First-principles data

V2Cr2C3 (Cmcm, #63) | r2SCAN | total magnetic moment: 0.00 μB/formula unit
LiCu3Re6Te3Se6S2 (R-3c, #167) | r2SCAN | total magnetic moment: 0.00 μB/formula unit
RbNiFeF6 (Pmmm, #47) | r2SCAN+U | total magnetic moment: 0.00 μB/formula unit
Ce2NiN3 (Immm) | r2SCAN | total magnetic moment: 0.00 μB/formula unit
Nb3Cr3C2N4 (P3m1, #156) | WC (remark: another spin order may be lower) | total magnetic moment: 6.09 μB/formula unit
NpRu2Si2 (I4/mmm, #139) | r2SCAN (remark: other calculations of this phase find no net moment) | total magnetic moment: 3.69 μB/formula unit
Nb31CrGe15B (Cm, #8) | PBEsol | total magnetic moment: 0.00 μB/formula unit
CrRhGeO6 (P42nm) | r2SCAN+U | total magnetic moment: 1.00 μB/formula unit